DFT results

According to HSE06 hybrid DFT, BeRbAs (space group C2/m) has a Heyd–Scuseria–Ernzerhof (HSE06) bulk modulus B of 25 GPa, a shear modulus calculated with the HSE06 hybrid functional of 13 GPa and an elastic modulus E at the HSE06 level of 33 GPa.

According to HSE06 hybrid DFT, copper(III) oxide (space group Fdd2) (remark: relaxed again to a c axis 6% longer than its try's) has a Heyd–Scuseria–Ernzerhof (HSE06) bulk modulus B of 110 GPa, a shear modulus calculated with the HSE06 hybrid functional of 61 GPa and an elastic modulus E at the HSE06 level of 154 GPa.

According to HSE06 hybrid DFT, Lu2O2S (space group P-3m1) has a Heyd–Scuseria–Ernzerhof (HSE06) bulk modulus B of 133 GPa, a shear modulus calculated with the HSE06 hybrid functional of 75 GPa and an elastic modulus E at the HSE06 level of 189 GPa.